Computed values

Within r2SCAN meta-GGA, AgSb2F11 in I4/mcm is found to have a calculated spin-orbit-corrected direct band-gap energy of 2.15 eV.

Within DFT (PBEsol), Pb₂CdS₂Se in Cm is found to have an average volume per atom of 25.6 Å³/atom.

NaAlSe₂ in I4/mcm was studied in r2SCAN meta-GGA, where its ab-plane hole mass equals 0.69 mₑ and its hole effective mass along the c axis equals 2.2 mₑ.

Within DFT (PBEsol), Ir5Pd in P4/mmm is found to have an average volume per atom of 14.1 Å³/atom.

NbRe in Pm-3m was studied in r2SCAN meta-GGA, where its average Bader volume of Nb equals 12.7 Å3 and its average Bader volume of Re equals 19.8 Å3.

VO₂(M2) in C2/m was studied in r2SCAN+U, where its electron effective mass me* at 21° from the (001) normal equals 0.63 mₑ, its b-axis electron effective mass equals 1.4 mₑ and its electron effective mass along a direction 21° from [100] equals 2.1 mₑ.

Within r2SCAN+rVV10, InPaSe₃ in Cmcm is found to have an E_above_hull of 96 meV atom⁻¹, a crystal binding energy relative to isolated atoms of 4.67 eV atom⁻¹, a mass density of 6.51 g cm⁻³ and a formation energy per atom including spin-orbit coupling of -1.160 eV atom⁻¹.

Li₃Sr₂NbN₄ in Pnnm was studied in r2SCAN meta-GGA, where its formation energy equals -1.04 eV atom⁻¹.

Within r2SCAN with HSE06 band edges, the N(O) defect in Au₂O₃ in Fdd2 (on the 16b lattice site at 0.02, 0.33, 0.13) is found to have a 0–0 transition energy for hole capture starting from charge state -1 of 1.94 eV, a relaxation energy for hole capture in charge state -1 of 0.31 eV, an average phonon energy ⟨ħω⟩ for hole trapping at a defect of charge -1 of 47 meV and an emission peak energy for radiative hole capture in charge state -1 of 1.62 eV.

Within r2SCAN with HSE06 band edges, the Co(Zn) defect in SrZn₂O₃ in Immm (in the growth limit that most favours this defect) (remark: further charges may be stable) is found to have a formation energy E_f of the defect with charge +1 for a Fermi level at the top of the valence band of -1.42 eV and a formation energy E_f of the defect with charge -1 for a Fermi level at the top of the valence band of 3.55 eV.

Within DFT-LDA, LuCuAl in P6₃mc (lattice parameters set to LuCuSn values) is found to have a calculated band gap of 0.00 eV.

ordered GaTeCl₀.₅Br₀.₅ in P-1 (P-1 configuration, 50% heteroatomic pairs) was studied in r2SCAN+D3(BJ), where its formation energy equals -0.78 eV atom⁻¹.